First-principles data

| Crystal | Symmetry | Functional | Result |
|---|---|---|---|
| Al2GaZn5 | Immm | r²SCAN | Vzz at the Ga nucleus -6.82 ×10²¹ V/m²; electric field gradient asymmetry η at the gallium nucleus 0.89; Ga quadrupolar coupling magnitude 28.2 MHz; highest Ga NQR frequency 15.8 MHz; Vzz at the Al nucleus 0.74 ×10²¹ V/m²; electric field gradient asymmetry η at the aluminum nucleus 0.80 |
| VTiTlF6 | C2/c | r2SCAN+U | Vzz at the V nucleus 1.31 ×10²¹ V/m²; electric field gradient asymmetry η at the vanadium nucleus 0.18; V quadrupolar coupling magnitude 1.64 MHz; highest V NQR frequency 0.351 MHz |
| Sn4ZnAg3Ca2 | P-4m2 | r²SCAN | Vzz at the Ca nucleus 1.34 ×10²¹ V/m²; electric field gradient asymmetry η at the calcium nucleus 0.14; Ca quadrupolar coupling magnitude 1.32 MHz; highest Ca NQR frequency 0.282 MHz; Vzz at the Zn nucleus -1.84 ×10²¹ V/m²; electric field gradient asymmetry η at the zinc nucleus 0.00 |
| CuSm2CsSe4 | Cmcm | r2SCAN+rVV10 | Vzz at the Cs nucleus -4.08 ×10²¹ V/m²; electric field gradient asymmetry η at the cesium nucleus 0.44; Cs quadrupolar coupling magnitude 0.339 MHz; highest Cs NQR frequency 0.071 MHz; Vzz at the Cu nucleus -2.66 ×10²¹ V/m²; electric field gradient asymmetry η at the copper nucleus 0.67 |